Calculated properties

When Ni2UAs2 in No. 129 is calculated with DFT (r2SCAN), the avg. Bader charge (U) is 1.61 e, the avg. Bader charge (Ni) is -0.18 e and the avg. Bader charge (As) is -0.63 e.

We ran r2SCAN+U+rVV10 on KMnSbI6 in P312 and found that its avg. Bader charge (K) is 0.83 e, its avg. Bader charge (Mn) is 1.23 e, its avg. Bader charge (Sb) is 1.09 e and its avg. Bader charge (I) is -0.52 e.

We ran DFT (r2SCAN) on AlCuNd in No. 189 and found that its avg. Bader charge (Nd) is 1.32 e, its avg. Bader charge (Cu) is -1.46 e and its avg. Bader charge (Al) is 0.14 e.

We ran DFT (r2SCAN) on pentlandite FeCo8S8 and found that its avg. Bader charge (Co) is 0.50 e, its avg. Bader charge (Fe) is 0.78 e and its avg. Bader charge (S) is -0.59 e.

We ran r2SCAN+rVV10 on BePH3 in No. 5 and found that its avg. Bader charge (Be) is 1.62 e, its avg. Bader charge (P) is 0.21 e and its avg. Bader charge (H) is -0.61 e.

We ran DFT (r2SCAN) on GaAg12Mg3 in No. 123 and found that its avg. Bader charge (Mg) is 1.57 e, its avg. Bader charge (Ag) is -0.41 e and its avg. Bader charge (Ga) is 0.24 e.

We ran DFT (r2SCAN) on ZnAu3Mg4Sr2 in No. 115 and found that its avg. Bader charge (Sr) is 1.40 e, its avg. Bader charge (Mg) is 1.43 e, its avg. Bader charge (Au) is -2.43 e and its avg. Bader charge (Zn) is -1.22 e.

We ran DFT (r2SCAN) on Au4Ti in No. 71 and found that its avg. Bader charge (Ti) is 1.54 e and its avg. Bader charge (Au) is -0.38 e.

When Mg(H2PO2)2·6H2O in No. 137 is calculated with r2SCAN+rVV10, the avg. Bader charge (Mg) is 1.79 e, the avg. Bader charge (H) is 0.34 e, the avg. Bader charge (P) is 3.43 e and the avg. Bader charge (O) is -1.41 e.

When AuPt2Ca2 in No. 15 is calculated with DFT (r2SCAN), the avg. Bader charge (Ca) is 1.41 e, the avg. Bader charge (Pt) is -1.04 e and the avg. Bader charge (Au) is -0.75 e.